First-principles data

| Crystal | Space group | experiment | Functional | Phonon contribution to the entropy (T = 50 K) [J/(mol K)] | Phonon contribution to the entropy (T = 100 K) [J/(mol K)] | Phonon contribution to the entropy (T = 200 K) [J/(mol K)] | Phonon contribution to the entropy (T = 298 K) [J/(mol K)] | Phonon contribution to the entropy (T = 600 K) [J/(mol K)] | Phonon contribution to the entropy (T = 1000 K) [J/(mol K)] |
|---|---|---|---|---|---|---|---|---|---|
| Mg1 Si2 Sr1 | Pnma, #62 | - | r2SCAN | 8.0 | 32.4 | 80.0 | 114.4 | 180.4 | 230.8 |
| zinc-blende AlSb | - | standard entropy = 15.36 cal/(mol K) (298 K) | r2SCAN+rVV10 | 8.8 | 23.2 | 47.2 | 64.4 | 97.6 | 122.6 |
| Cs2LiRuCl6 | P-3m1 | - | r2SCAN+rVV10 | 61 | 148 | 282 | 373 | 541 | 667 |
| Ca2BiScO6 | P21/c | - | r2SCAN | 11 | 47 | 133 | 206 | 360 | 483 |
| Cu1 La1 P2 Zn1 | P3m1, #156 | - | r2SCAN | 16.5 | 55.0 | 119.5 | 164.0 | 248.0 | 311.0 |
| LaMgCuP2 | P3m1 | - | r2SCAN | 15.5 | 50.5 | 112.0 | 155.5 | 238.5 | 301.5 |
| Cl8 Na2 Ti3 | C2/m, #12 | - | r2SCAN+U | 44 | 144 | 317 | 434 | 654 | 818 |
| In1 Mg1 Sb1 | Pnma, #62 | - | r2SCAN+rVV10 | 28.2 | 61.2 | 105.9 | 134.1 | 185.4 | 223.5 |